{"formula": "rhombohedral scandium indium sulfide (Sc2InS)", "sg": "R3m, rhombohedral", "xc": "r²SCAN", "near-Fermi-level density of states (DOS, window half-width ≈ 0.2 eV) [states/eV per atom]": 0.514, "mean Fermi speed [10⁵ m/s]": 3.797}
{"formula": "LaCuSi", "sg": "P-6m2", "case": "on the lattice of LaZnSi", "xc": "DFT-LDA", "near-Fermi-level density of states (DOS, window half-width ≈ 0.2 eV) [states/eV per atom]": 0.817, "mean Fermi speed [10⁵ m/s]": 2.597, "largest local spin magnetic moment μ_spin [Bohr magnetons]": 0.000}
{"formula": "HfZrN2", "sg": "R-3m", "xc": "DFT-LDA", "near-Fermi-level density of states (DOS, window half-width ≈ 0.2 eV) [states/eV per atom]": 0.304, "mean Fermi speed [10⁵ m/s]": 8.943, "energy difference ΔE with respect to the P63/mmc phase [meV per atom]": 25.05}
{"formula": "tetragonal iridium palladium nickel germanide (IrPd2NiGe2)", "sg": "P-4m2, tetragonal", "xc": "r²SCAN", "near-Fermi-level density of states (DOS, window half-width ≈ 0.2 eV) [states/eV per atom]": 0.338, "Drude ħω_p (rms average over x, y and z) [eV]": 4.079, "intraband plasma energy for polarisation parallel to the basal plane [eV]": 4.327, "ωp ∥ c [eV]": 3.530, "ρ × λ (directional average) [10⁻¹⁶ Ω m²]": 16.05, "bulk resistivity × MFP, basal plane [10⁻¹⁶ Ω m²]": 14.32}